We ran DFT-PBEsol on IrPt7 [Fm-3m] and found that its cell volume V is 477.2 Å³ and its number of atoms in the cell is 32.
We ran DFT-PBEsol on Ga2AlP3 [F222] and found that its cell volume V (Z = 4) is 384.0 Å³ and its volume per atom is 16.00 Å³.
We ran DFT-PBEsol on SrCu2Al2Si [Cmmm] and found that its cell volume V is 203.4 Å³, its number of formula units Z is 2 and its volume per atom is 16.95 Å³.
We ran DFT-PBE on NbNiP [Pnma] and found that its cell volume V (12 atoms) is 156.8 Å³.
When HfTi5Mo2Ga4 [C2/m] is calculated with SevenNet-0 (machine-learned potential), the cell volume V is 394.2 Å³ and the number of formula units Z is 2.
We ran SevenNet-0+D3(BJ) (machine-learned potential) on LuOBiS2 [P4/nmm] and found that its cell volume V is 204.8 Å³ and its number of atoms in the cell is 10.
When MoPt3 [Pmmn] is calculated with DFT-PBEsol, the cell volume V (Z = 2) is 119.6 Å³ and the volume per atom is 14.95 Å³.
We ran DFT-r2SCAN on 1T-palladium ditelluride and found that its cell volume V (3 atoms) is 75.18 Å³.
We ran HSEsol on Ca2InO(OH)3 [R3m] and found that its cell volume V (hexagonal axes, Z = 3) is 387.6 Å³.
When CaAg2ZrF8 [I-4] is calculated with DFT-r2SCAN, the cell volume V (24 atoms) is 336.5 Å³.
When copper aluminum ditelluride [P3m1] is calculated with DFT (LDA), the cell volume V is 107.3 Å³, the number of formula units Z is 1 and the volume per atom is 26.82 Å³.
When In3AlAs2Sb2 [Fmm2] is calculated with DFT-r2SCAN, the cell volume V is 966.3 Å³ and the number of formula units Z is 4.
When tin dioxide [Pbca] is calculated with CAM-B3LYP, the cell volume V (Z = 8) is 271.0 Å³.
When ZrFe2P2 [I4/mmm] is calculated with DFT-r2SCAN, the cell volume V is 126.0 Å³ and the number of formula units Z is 2.
We ran DFT-PBEsol on ordered PdNiGe0.5Si1.5 [Pm] and found that its cell volume V (8 atoms) is 109.0 Å³ and its volume per atom is 13.62 Å³.
When ZnNb2B6 [P6/mmm] is calculated with DFT-HSE06, the cell volume V (9 atoms) is 81.45 Å³.
We ran MACE-MPA-0 (machine-learned potential) on TiNi2Ge2 [I4/mmm] and found that its cell volume V is 141.4 Å³ and its number of atoms in the cell is 10.
When Tl2ZnF4 [I4/mmm] is calculated with DFT (LDA), the cell volume V is 218.1 Å³ and the number of formula units Z is 2.
When CsRbCaZnBr6 [F-43m] is calculated with DFT-PBE, the cell volume V is 1361 Å³ and the number of atoms in the cell is 40.
When Ag3Sb [P63/mmc] is calculated with rSCAN, the cell volume V (Z = 2) is 168.0 Å³.
When GdNbO4 [C2/c] is calculated with DFT-PBEsol, the cell volume V (24 atoms) is 298.3 Å³.
When osmium diantimonide [Pnnm] is calculated with MS2, the cell volume V is 127.9 Å³, the number of formula units Z is 2 and the volume per atom is 21.31 Å³.
When Zn7S6Se [R3m] is calculated with DFT-r2SCAN, the cell volume V (hexagonal axes, Z = 3) is 840.1 Å³.
When Y4Ga2O9 [Pbcn] is calculated with DFT-r2SCAN, the cell volume V (60 atoms) is 818.4 Å³ and the volume per atom is 13.64 Å³.
When ordered In0.75Ga0.25P [P-43m] is calculated with DFT-PBEsol, the cell volume V (8 atoms) is 191.8 Å³ and the volume per atom is 23.98 Å³.
When B2 IrAl [Pm-3m] is calculated with DFT-r2SCAN, the cell volume V (Z = 1) is 26.84 Å³.
We ran DFT-PBEsol on Cr6FePt5 [Immm] (remark: doubtful) and found that its cell volume V is 305.3 Å³ and its number of formula units Z is 2.
We ran PBE0 on tetragonal thallium indium ditelluride [I4/mcm] and found that its cell volume V is 543.5 Å³ and its number of atoms in the cell is 16.
When Ta2AsP [Imm2] is calculated with DFT-PBE, the cell volume V is 134.2 Å³ and the number of formula units Z is 2.
When chalcopyrite copper gallium sulfide is calculated with DFT-PBEsol, the cell volume V (16 atoms) is 292.3 Å³.
We ran DFT-PBEsol on GaIn7N8 [Pmm2] and found that its cell volume V (16 atoms) is 239.3 Å³ and its volume per atom is 14.96 Å³.
When AGGS [P1] is calculated with DFT-r2SCAN, the cell volume V is 483.0 Å³ and the number of formula units Z is 3.